Calculated properties

triclinic Co2Ni13 in P-1, no. 2 | DFT-r2SCAN | cell volume V (15 atoms): 157.9 Å³ | volume per atom: 10.53 Å³
tetragonal ordered CsPbBr0.5Cl2.5 in I4/mmm, no. 139 | DFT-r2SCAN | cell volume V: 746.0 Å³ | number of atoms in the cell: 20
Li8Hg in I4/mmm | DFT-PBEsol | cell volume V (18 atoms): 331.2 Å³ | volume per atom: 18.40 Å³
hexagonal MoRe4C3 in P-6m2, no. 187 | DFT-r2SCAN | cell volume V (8 atoms): 89.76 Å³